We ran DFT (r2SCAN) on TiC on Si(001) and found that its interface energy E_int is 1.01 J/m^2.